{"formula": "CoHf2N2", "sg": "I4/mmm", "xc": "r2SCAN", "unit-cell volume [Å³]": 116.6, "number of atoms in the cell": 10}
{"formula": "TiRuAl6", "sg": "P4/mmm", "xc": "PET-OMAD-S (machine-learned potential)", "volume of the unit cell [Å³]": 118.2, "number of atoms in the cell": 8}
{"formula": "Cu3Si", "sg": "Pm-3m", "xc": "vdW-DF-C09", "unit-cell volume [Å³]": 46.68, "number of atoms in the cell": 4, "volume per atom [Å³]": 11.67}
{"formula": "YGa2", "sg": "P6/mmm", "xc": "revPBE+D3", "conventional cell volume (3 atoms) [Å³]": 60.21}
{"formula": "delta-Ni5Ga3", "xc": "r2SCAN", "conventional cell volume (16 atoms) [Å³]": 183.9}
{"formula": "ZrS3", "sg": "P21/m", "xc": "PBE0", "unit cell volume [Å³]": 181.0, "number of atoms in the cell": 8}
{"formula": "rocksaline MgWN2", "xc": "r2SCANh", "unit cell volume [Å³]": 76.88, "number of formula units Z": 2, "volume per atom [Å³]": 9.610}
{"formula": "In2GaAs3", "sg": "P3m1", "xc": "PBEsol", "cell volume V [Å³]": 158.1, "number of atoms in the cell": 6}
{"formula": "InGa4Sb5", "sg": "I-4m2", "xc": "SevenNet-l3i5 (machine-learned potential)", "unit cell volume [Å³]": 619.4, "number of atoms in the cell": 20}
{"formula": "Ge3Si3N8", "sg": "Cc", "xc": "CHGNet 0.3.0 (machine-learned potential)", "volume of the unit cell [Å³]": 656.5, "number of formula units Z": 4, "volume per atom [Å³]": 11.72}
{"formula": "Rb6Au2OBr2", "sg": "C2/m", "xc": "r2SCAN+rVV10", "cell volume V [Å³]": 867.5, "number of atoms in the cell": 22, "volume per atom [Å³]": 39.43}
{"formula": "Ti2HfC", "sg": "P63/mmc", "xc": "r2SCAN", "conventional cell volume [Å³]": 122.6, "number of atoms in the cell": 8}